compound & space group & method & result \\
\hline
monoclinic Pd$_{3}$Se$_{4}$ & C2/m, monoclinic & r2SCAN+D3(BJ) & unit-cell volume 270.8 Å³; number of atoms in the cell 14 \\
trigonal GaB$_{2}$Sb$_{3}$ & P3m1, trigonal & DFT (LDA) & unit-cell volume (Z = 1) 124.1 Å³ \\
orthorhombic Mo$_{4}$CuPt$_{3}$ & Amm2, orthorhombic & r2SCAN+SOC & unit-cell volume 236.6 Å³; number of formula units Z 2; volume per atom 14.79 Å³ \\
monoclinic Ce$_{3}$Pu$_{2}$TaN$_{6}$ & C2/m, monoclinic & DFT-r2SCAN & unit-cell volume 348.2 Å³; number of formula units Z 2 \\
tetragonal Zr$_{2}$NbIn & P4/mmm, tetragonal & PET-OMAD-S (machine-learned potential) & unit-cell volume (Z = 1) 82.54 Å³ \\
trigonal CoAuCu$_{2}$Sn$_{4}$ & P3m1, trigonal & DFT-r2SCAN & unit-cell volume 152.0 Å³; number of atoms in the cell 8 \\
tetragonal In$_{2}$GeS & I$\bar{4}$2d, tetragonal & r2SCAN+rVV10 & unit-cell volume (Z = 4) 438.9 Å³; volume per atom 27.43 Å³ \\
WNiRu3 & Cm & vdW-DF3-opt1 & unit-cell volume 133.9 Å³; number of atoms in the cell 10 \\
rhombohedral CdZn$_{6}$O$_{7}$ & R3m, rhombohedral & MACE-MPA-0 (machine-learned potential) & unit-cell volume (hexagonal axes) 546.2 Å³; number of formula units Z 3 \\
triclinic Ca$_{7}$Mg(O$_{2}$)$_{8}$ & P1, triclinic & r2SCAN0 & unit-cell volume 286.8 Å³; number of formula units Z 1 \\
rhombohedral In$_{3}$Ga$_{4}$As$_{7}$ & R3m, rhombohedral & DFT (LDA) & unit-cell volume (hexagonal axes) 1030 Å³; number of atoms in the cell 42 \\
tetragonal BiSbV$_{2}$O$_{8}$ & I$\bar{4}$, tetragonal & DFT-HSE06 & unit-cell volume (24 atoms) 296.0 Å³ \\
monoclinic K$_{2}$WF$_{6}$ & C2/m, monoclinic & r2SCAN+U & unit-cell volume 271.4 Å³; number of formula units Z 2; volume per atom 15.08 Å³ \\
FePd & Fddd & EAM (force field) & unit-cell volume 212.9 Å³; number of atoms in the cell 16 \\
cubic Rb$_{3}$CrH$_{6}$ & Fm$\bar{3}$m, cubic & MACE-MPA-0 (machine-learned potential) & unit-cell volume 712.3 Å³; number of formula units Z 4 \\
trigonal CuCo$_{2}$ & P$\bar{3}$m1, trigonal & EAM (force field) & unit-cell volume 34.07 Å³; number of atoms in the cell 3; volume per atom 11.36 Å³ \\